Computed values

formula	symmetry	method	result
Rb₂Al₂Si₃O₁₀	Fdd2, no. 43	r2SCAN	11 component of the elastic stiffness tensor in Voigt notation 45.0 GPa; 12 component of the elastic stiffness tensor in Voigt notation 25.7 GPa; 13 component of the elastic stiffness tensor in Voigt notation 10.2 GPa; 22 component of the elastic stiffness tensor in Voigt notation 55.3 GPa; 23 component of the elastic stiffness tensor in Voigt notation 8.4 GPa; 33 component of the elastic stiffness tensor in Voigt notation 87.2 GPa
CdSiAsP	I2₁2₁2₁, no. 24	r2SCAN	44 component of the elastic stiffness tensor in Voigt notation 52.7 GPa; 55 component of the elastic stiffness tensor in Voigt notation 51.6 GPa; 66 component of the elastic stiffness tensor in Voigt notation 48.4 GPa
C₁₈H₁₀BrFNNiS₁₀	P1, no. 1	r2SCAN+rVV10	11 component of the elastic stiffness tensor in Voigt notation 15.5 GPa; 12 component of the elastic stiffness tensor in Voigt notation 7.5 GPa; 13 component of the elastic stiffness tensor in Voigt notation 9.5 GPa; 22 component of the elastic stiffness tensor in Voigt notation 19.4 GPa; 23 component of the elastic stiffness tensor in Voigt notation 15.8 GPa; 33 component of the elastic stiffness tensor in Voigt notation 21.6 GPa
Ga2GeO5	Cmcm	r2SCAN	44 component of the elastic stiffness tensor in Voigt notation 61.9 GPa; 55 component of the elastic stiffness tensor in Voigt notation 121 GPa; 66 component of the elastic stiffness tensor in Voigt notation 66.0 GPa
Y₂MgPd	P4/mmm, no. 123	r2SCAN	11 component of the elastic stiffness tensor in Voigt notation 110 GPa; 12 component of the elastic stiffness tensor in Voigt notation 46.2 GPa; 13 component of the elastic stiffness tensor in Voigt notation 45.8 GPa; 33 component of the elastic stiffness tensor in Voigt notation 60.2 GPa; 44 component of the elastic stiffness tensor in Voigt notation 30.9 GPa; 66 component of the elastic stiffness tensor in Voigt notation 33.5 GPa
SnVF₄	C2/c, no. 15	r2SCAN+U	46 component of the elastic stiffness tensor in Voigt notation -6.6 GPa
Cs₂Rb₃IO₆	C2/m, no. 12	r2SCAN	44 component of the elastic stiffness tensor in Voigt notation 10.0 GPa; 55 component of the elastic stiffness tensor in Voigt notation 21.1 GPa; 66 component of the elastic stiffness tensor in Voigt notation 18.0 GPa; 15 component of the elastic stiffness tensor in Voigt notation 8.6 GPa; 25 component of the elastic stiffness tensor in Voigt notation -5.1 GPa; 35 component of the elastic stiffness tensor in Voigt notation 6.0 GPa
inverse spinel Zn₂SnO₄	Imma, no. 74	r2SCAN	44 component of the elastic stiffness tensor in Voigt notation 92.0 GPa; 55 component of the elastic stiffness tensor in Voigt notation 76.4 GPa; 66 component of the elastic stiffness tensor in Voigt notation 43.3 GPa
SrAl₂Se₂S₂	Cccm, no. 66	r2SCAN+rVV10	44 component of the elastic stiffness tensor in Voigt notation 16.4 GPa; 55 component of the elastic stiffness tensor in Voigt notation 26.7 GPa; 66 component of the elastic stiffness tensor in Voigt notation 26.0 GPa
Y2NiIr	P21/m	r2SCAN	44 component of the elastic stiffness tensor in Voigt notation 43.8 GPa; 55 component of the elastic stiffness tensor in Voigt notation 35.9 GPa; 66 component of the elastic stiffness tensor in Voigt notation 46.2 GPa; 15 component of the elastic stiffness tensor in Voigt notation -4.0 GPa; 25 component of the elastic stiffness tensor in Voigt notation 4.6 GPa; 35 component of the elastic stiffness tensor in Voigt notation 12.0 GPa
BaCoAuP	P4/nmm, no. 129	r2SCAN	11 component of the elastic stiffness tensor in Voigt notation 141 GPa; 12 component of the elastic stiffness tensor in Voigt notation 42.8 GPa; 13 component of the elastic stiffness tensor in Voigt notation 48.5 GPa; 33 component of the elastic stiffness tensor in Voigt notation 113 GPa; 44 component of the elastic stiffness tensor in Voigt notation 19.1 GPa; 66 component of the elastic stiffness tensor in Voigt notation 58.4 GPa
LiGeSe₂	P-1, no. 2	r2SCAN	24 component of the elastic stiffness tensor in Voigt notation -0.8 GPa; 25 component of the elastic stiffness tensor in Voigt notation -4.9 GPa; 26 component of the elastic stiffness tensor in Voigt notation -0.2 GPa; 34 component of the elastic stiffness tensor in Voigt notation -14.9 GPa; 35 component of the elastic stiffness tensor in Voigt notation 1.5 GPa; 36 component of the elastic stiffness tensor in Voigt notation -0.2 GPa
BaMnSnF₆	P3, no. 143	r2SCAN+U	15 component of the elastic stiffness tensor in Voigt notation 4.1 GPa
Sb2Se3	P21/m	r2SCAN+rVV10	11 component of the elastic stiffness tensor in Voigt notation 26.9 GPa; 12 component of the elastic stiffness tensor in Voigt notation 12.5 GPa; 13 component of the elastic stiffness tensor in Voigt notation 23.6 GPa; 22 component of the elastic stiffness tensor in Voigt notation 80.2 GPa; 23 component of the elastic stiffness tensor in Voigt notation 24.5 GPa; 33 component of the elastic stiffness tensor in Voigt notation 53.6 GPa
Mn₂(PO₄)Cl	Pna2₁, no. 33	r2SCAN+U	11 component of the elastic stiffness tensor in Voigt notation 134 GPa; 12 component of the elastic stiffness tensor in Voigt notation 62.6 GPa; 13 component of the elastic stiffness tensor in Voigt notation 52.6 GPa; 22 component of the elastic stiffness tensor in Voigt notation 108 GPa; 23 component of the elastic stiffness tensor in Voigt notation 55.4 GPa; 33 component of the elastic stiffness tensor in Voigt notation 119 GPa
Pt₂ZnGa₃	Pmc2₁, no. 26	r2SCAN	11 component of the elastic stiffness tensor in Voigt notation 223 GPa; 12 component of the elastic stiffness tensor in Voigt notation 119 GPa; 13 component of the elastic stiffness tensor in Voigt notation 142 GPa; 22 component of the elastic stiffness tensor in Voigt notation 228 GPa; 23 component of the elastic stiffness tensor in Voigt notation 90.6 GPa; 33 component of the elastic stiffness tensor in Voigt notation 149 GPa
Pd₆AlBi	P4/mmm, no. 123	r2SCAN	11 component of the elastic stiffness tensor in Voigt notation 213 GPa; 12 component of the elastic stiffness tensor in Voigt notation 136 GPa; 13 component of the elastic stiffness tensor in Voigt notation 133 GPa; 33 component of the elastic stiffness tensor in Voigt notation 213 GPa; 44 component of the elastic stiffness tensor in Voigt notation 65.8 GPa; 66 component of the elastic stiffness tensor in Voigt notation 66.5 GPa
Sr₂Zn₂P₃	C2/m, no. 12	r2SCAN	11 component of the elastic stiffness tensor in Voigt notation 127 GPa; 12 component of the elastic stiffness tensor in Voigt notation 27.0 GPa; 13 component of the elastic stiffness tensor in Voigt notation 29.9 GPa; 22 component of the elastic stiffness tensor in Voigt notation 130 GPa; 23 component of the elastic stiffness tensor in Voigt notation 38.3 GPa; 33 component of the elastic stiffness tensor in Voigt notation 110 GPa
Ta₃Rh₂Ir	P4/mmm, no. 123	r2SCAN	11 component of the elastic stiffness tensor in Voigt notation 430 GPa; 12 component of the elastic stiffness tensor in Voigt notation 163 GPa; 13 component of the elastic stiffness tensor in Voigt notation 198 GPa; 33 component of the elastic stiffness tensor in Voigt notation 445 GPa; 44 component of the elastic stiffness tensor in Voigt notation 120 GPa; 66 component of the elastic stiffness tensor in Voigt notation 40.0 GPa
K3Lu(PO4)2	P21/m	r2SCAN	44 component of the elastic stiffness tensor in Voigt notation 44.0 GPa; 55 component of the elastic stiffness tensor in Voigt notation 30.5 GPa; 66 component of the elastic stiffness tensor in Voigt notation 28.0 GPa; 15 component of the elastic stiffness tensor in Voigt notation -1.8 GPa; 25 component of the elastic stiffness tensor in Voigt notation 11.2 GPa; 35 component of the elastic stiffness tensor in Voigt notation -3.8 GPa
NiAuIn₄	P4/mmm, no. 123	r2SCAN	11 component of the elastic stiffness tensor in Voigt notation 127 GPa; 12 component of the elastic stiffness tensor in Voigt notation 58.8 GPa; 13 component of the elastic stiffness tensor in Voigt notation 66.2 GPa; 33 component of the elastic stiffness tensor in Voigt notation 125 GPa; 44 component of the elastic stiffness tensor in Voigt notation 34.8 GPa; 66 component of the elastic stiffness tensor in Voigt notation 34.5 GPa
Ta₂O₅	Pbam, no. 55	r2SCAN	11 component of the elastic stiffness tensor in Voigt notation 48.0 GPa; 12 component of the elastic stiffness tensor in Voigt notation 44.8 GPa; 13 component of the elastic stiffness tensor in Voigt notation -38.8 GPa; 22 component of the elastic stiffness tensor in Voigt notation 60.4 GPa; 23 component of the elastic stiffness tensor in Voigt notation -31.4 GPa; 33 component of the elastic stiffness tensor in Voigt notation 157 GPa
Mg3InN	Pm-3m	r2SCAN	11 component of the elastic stiffness tensor in Voigt notation 121 GPa; 12 component of the elastic stiffness tensor in Voigt notation 54.5 GPa; 44 component of the elastic stiffness tensor in Voigt notation 67.3 GPa
Mg3ZnGa3	C2/m	r2SCAN	44 component of the elastic stiffness tensor in Voigt notation 25.1 GPa; 55 component of the elastic stiffness tensor in Voigt notation 43.9 GPa; 66 component of the elastic stiffness tensor in Voigt notation 22.3 GPa; 15 component of the elastic stiffness tensor in Voigt notation -0.8 GPa; 25 component of the elastic stiffness tensor in Voigt notation 4.3 GPa; 35 component of the elastic stiffness tensor in Voigt notation 1.9 GPa